DFT results

At the r2SCAN level, Al<sub>3</sub>Cu<sub>7</sub>Y<sub>2</sub> [P2/m] shows an Y 4d projected DOS at the Fermi level (states/eV per Y atom) of 0.79, a Cu 3d projected DOS at the Fermi level (states/eV per Cu atom) of 0.11 and an Al 3p projected DOS at the Fermi level (states/eV per Al atom) of 0.45.